Computed values

[r2SCAN+U] AgBa₃Fe₂O₉ (P-3m1): worst-axis ρ_0λ = 181 ×10⁻¹⁶ Ω m²
[r2SCAN+rVV10] Pd2ZrSe3 (P21/m): worst-axis ρ_0λ = 73.4 ×10⁻¹⁶ Ω m²
[r2SCAN] BaCa₂MgPt (P4/mmm): worst-axis ρ_0λ = 31.1 ×10⁻¹⁶ Ω m², transport spin polarization P_t = 13 %
[r2SCAN] PdRhSbSnSr (P4/nmm): worst-axis ρ_0λ = 12.6 ×10⁻¹⁶ Ω m²
[r2SCAN] Nb8RhSi2Sb4 (I-42m): worst-axis ρ_0λ = 22.3 ×10⁻¹⁶ Ω m²
[r2SCAN] Ga₂Pd₂Sc (Pmmn): worst-axis ρ_0λ = 19.3 ×10⁻¹⁶ Ω m²
[r2SCAN] Ba₂Sr₂Zn₃ (R-3m): worst-axis ρ_0λ = 25.1 ×10⁻¹⁶ Ω m², transport spin polarization P_t = -1 %
[r2SCAN] Cr2Rh3Pt3 (Pmmm): worst-axis ρ_0λ = 9.43 ×10⁻¹⁶ Ω m²